Calculated properties

Cr₂Li₄O₇Tc (P1) by r2SCAN+rVV10 (remark: the magnetic order is undecided) => total magnetic moment 3.00 μB per formula unit
Be₆Ir₃Os₄Re₂ (I4/mmm) by r²SCAN => total magnetic moment 0.00 μB per formula unit
Sc2FeTl4Sn2 (I4/mmm) by TM (remark: doubtful: the cell isn't fully relaxed; another spin order may be lower) => total spin moment 1.65 μB per formula unit
α-As2Te3 (C2/m) by r²SCAN => total magnetic moment 0.00 μB/formula unit
AuCoPt₈Zn₆ (Cmmm) by r²SCAN (remark: another spin order may be lower) => magnetic moment per formula unit 2.33 μB
Mo₂S₇ (P3) by r2SCAN+rVV10 => total magnetic moment per formula unit 0.00 μB
SrGaAlSiO6 (P21/c) by r²SCAN => magnetic moment 0.00 μB per formula unit
HfPt₂Sc (Fm3̄m) by r²SCAN => magnetic moment per formula unit 0.00 μB
layered perovskite Nb₂O₇Sr₂ (Cmc2₁) by HSEsol => net moment 0.00 μB/formula unit
AuO₃Sr₂ (C2/m) by r²SCAN => total magnetic moment 0.00 μB per formula unit
Ge₂S₃Sc₅ (Cmmm) by r²SCAN => total spin moment 0.00 μB per formula unit
Ag₃Hf₂₀PbSn₁₂ (P3̄1m) by r²SCAN => M_tot 0.00 μB per formula unit